First-principles data

When LiEuPd2As2 (space group P-3m1) is calculated with DFT (r2SCAN), the Pd–As nearest-neighbor distance is 2.52 Å, the Li–Pd nearest-neighbor distance is 2.70 Å and the Eu–As nearest-neighbor distance is 3.12 Å. We ran DFT (r2SCAN) on Pr2Co7B3 (space group P6/mmm) and found that its Co–B nearest-neighbor distance is 2.07 Å, its nearest-neighbour spacing d(Co–Co) is 2.45 Å and its Pr–Co nearest-neighbor distance is 2.91 Å.